Calculated properties

When Ba2CoOsO6 (barium cobalt osmium oxide) (Fm-3m) is calculated with r2SCAN meta-GGA (remark: not the ground state; without LO-TO splitting), the ω_max(Γ) is 711 cm-1.

We ran DFT (PBEsol) on intermetallic Cu2Ga3 (P-3m1) (under uniaxial strain of +0.75% in the [0001] direction) (remark: without LO-TO splitting) and found that its ω_max(Γ) is 223 cm-1.

When As2 Ga3 N1 (P3m1) ((10-10) plane strained biaxially by +2.4%) is calculated with MACE-MPA-0 (machine-learned potential) (remark: without LO-TO splitting), the ω_max(Γ) is 493 cm-1.

When intermetallic CuAg (Pmmn) is calculated with PET-OMat-S (machine-learned potential) (remark: without LO-TO splitting), the ω_max(Γ) is 195 cm-1.